Crystal  Space group  Functional  Volume of the conventional unit cell [Å³]  Number of atoms in the cell  Volume per atom [Å³]
CsRb3S2  P-4m2  rMS-RPBEl  266.0  6  44.34